First-principles data

Ag1 Ca1 N1 Rh1 Sr1 [Pmmm, orthorhombic] by DFT-PBEsol -> unit-cell volume (Z = 1) 100.5 Å³
Nb2 S4 Ti1 [Pmma, orthorhombic] by r2SCAN+rVV10 -> unit-cell volume 243.6 Å³, number of formula units Z 2
Al3 Ge2 Li1 Na6 O12 [P2/m, monoclinic] by DFT (r2SCAN) -> unit-cell volume (Z = 1) 230.6 Å³, volume per atom 9.610 Å³
Al4P2BiAs [I-4] by PET-MAD-S 1.6 (machine-learned potential) -> unit-cell volume (16 atoms) 378.0 Å³, volume per atom 23.62 Å³
Ga4 Ni9 Y1 [I4/mcm, tetragonal] by DFT-PBE -> unit-cell volume (56 atoms) 739.2 Å³
C4 Mo1 Si2 Zr1 [P3m1, trigonal] by PET-OMat-S (machine-learned potential) -> unit-cell volume 200.7 Å³, number of formula units Z 2, volume per atom 12.55 Å³
Eu6 O12 Re1 [R-3, rhombohedral] by DFT (r2SCAN) -> unit-cell volume (hexagonal axes, Z = 3) 828.2 Å³, volume per atom 14.53 Å³
Pt5 Ti1 V4 [P4/mmm, tetragonal] by SevenNet-l3i5 (machine-learned potential) -> unit-cell volume 145.4 Å³, number of formula units Z 1
PbF2 [I4/mmm] by DFT-PBE -> unit-cell volume (6 atoms) 92.04 Å³
Bi1 Mg2 Ni3 [P-3m1, trigonal] by DFT (r2SCAN) -> unit-cell volume (Z = 1) 89.64 Å³
Ca1 I4 Pb1 [P2/m, monoclinic] by PBEsol+D3(BJ) -> unit-cell volume (Z = 1) 219.8 Å³
As1 Ba1 Pd1 [P-6m2, hexagonal] by DFT (r2SCAN) -> unit-cell volume 78.63 Å³, number of atoms in the cell 3
Al16 Hf7 N1 O39 P1 [P1, triclinic] by r2SCAN0 -> unit-cell volume (64 atoms) 692.5 Å³
Co1 Pd1 Si1 [P4/nmm, tetragonal] by DFT (r2SCAN) -> unit-cell volume 75.17 Å³, number of atoms in the cell 6, volume per atom 12.53 Å³
Co1 Ga1 Ir1 Zn1 [F-43m, cubic] by AM05 -> unit-cell volume (Z = 4) 200.6 Å³, volume per atom 12.54 Å³
Hf4 Ni1 Pd7 Sn4 [P-43m, cubic] by hybrid DFT (HSE06) -> unit-cell volume 277.6 Å³, number of atoms in the cell 16, volume per atom 17.35 Å³